Computed values

Crystal  Symmetry  Case  Method  Net moment [μB per atom]
Mn2Co3NiAu2N  Fmm2  -2.25% biaxial strain in the (001) plane  HSE06  1.58
MnPtCo₃Ni₃  Amm2  +1.5% isotropic strain within the (010) plane  PBEsol  1.27